In the laboratory, Hg (α) shows a Sommerfeld coefficient of 1.809 mJ/(mol K²).
According to lab measurements, Ag (rough value) has a Sommerfeld coefficient of 0.669 mJ/(mol K²).